Crystal & Symmetry & System & Method & Remark & Result \\
\hline
HfZrO4 & Pc & Ga on Hf's site next to Y on Zr's site, an ordered alloy & HSE06 & - & total magnetisation (charge state 0) 0 μB; total magnetisation (charge state -2) 0 μB \\
alpha-Al₂O₃ & - & (C_Al + V_O) complex & HSE06 & C_Al–v_O(-2) can rearrange into a lower defect; C_Al–v_O can rearrange into a lower defect & total magnetisation (charge state -2) 1 μB \\
bixbyite Sc₂O₃ & - & (Si_Sc + Zr_Sc) complex & HSE06 & - & total magnetisation (charge state +2) 0 μB; total magnetisation (charge state +1) 1 μB; total magnetisation (charge state 0) 0 μB; total magnetisation (charge state -1) 1 μB; total magnetisation (charge state -2) 0 μB \\
bixbyite In₂O₃ & Ia3̄ & (Si_In + Zr_In) complex & HSE06 & - & total magnetisation (charge state +2) 0 μB \\